Simulation summary

Formula; Space group; Functional; MLIP-predicted specific heat at constant pressure at room temperature [J/(mol K)]
Ge₂TiZr; Cmcm; a learned potential, quasi-harmonic to first order, at constant pressure, on a structure that the potential relaxed and DFT didn't; 93.6